Simulation summary

r²SCAN+rVV10 run on WSeTe on Mo0.25W0.75S2 finished: interface binding energy = 17.9 meV/Å^2, van der Waals gap = 3.68 Å, interfacial dipole = -0.0940 eV
r²SCAN+rVV10 run on monolayer In2Se3-oct stacked on monolayer TeO2 finished: interface binding energy = 13.5 meV/Å^2, van der Waals gap = 3.15 Å, interfacial dipole = 0.0644 eV
r²SCAN+rVV10 run on InSe on SnSe finished: interface binding energy = 16.48 meV/Å^2, van der Waals gap = 3.361 Å, interfacial dipole = 0.025 eV
r²SCAN+rVV10 run on monolayer BiBrTe stacked on monolayer TiNBr finished: interface binding energy = 10.59 meV/Å^2, van der Waals gap = 3.628 Å, interfacial dipole = 0.013 eV
r²SCAN+rVV10 run on monolayer ZrNI stacked on monolayer BiBrTe finished: interface binding energy = 12.76 meV/Å^2, van der Waals gap = 3.779 Å, interfacial dipole = -0.062 eV
r²SCAN+rVV10 run on monolayer GeI2 stacked on monolayer PtSe2 finished: interface binding energy = 11.98 meV/Å^2, van der Waals gap = 3.621 Å, interfacial dipole = -0.11 eV
r²SCAN+rVV10 run on monolayer W0.25Mo0.75Se2 stacked on monolayer SnSe2 finished: interface binding energy = 15.1 meV/Å^2, van der Waals gap = 3.49 Å, interfacial dipole = -0.00243 eV
r²SCAN+rVV10 run on monolayer PtSeS stacked on monolayer W0.5Mo0.5S2 finished: interface binding energy = 16.0 meV/Å^2, van der Waals gap = 3.37 Å, interfacial dipole = 0.0396 eV
r²SCAN+rVV10 run on monolayer WSeS stacked on monolayer BiTeI finished: interface binding energy = 13.5 meV/Å^2, van der Waals gap = 3.52 Å, interfacial dipole = 0.0258 eV
r²SCAN+rVV10 run on WTeS on ZrSe2 finished: interface binding energy = 15.6 meV/Å^2, van der Waals gap = 3.37 Å, interfacial dipole = -0.0357 eV
r²SCAN+rVV10 run on MoSSe on PtSeS finished: interface binding energy = 16.34 meV/Å^2, van der Waals gap = 3.424 Å, interfacial dipole = -0.145 eV
r²SCAN+rVV10 run on monolayer WTeSe stacked on monolayer PtSeTe finished: interface binding energy = 15.9 meV/Å^2, van der Waals gap = 3.71 Å, interfacial dipole = 0.0526 eV
r²SCAN+rVV10 run on monolayer GeS stacked on monolayer PtSe2 finished: interface binding energy = 17.63 meV/Å^2, van der Waals gap = 3.259 Å, interfacial dipole = -0.086 eV